Simulation summary

trigonal Co8Ir15Zn9 (#156) by r2SCAN → total spin moment 20.94 μB per formula unit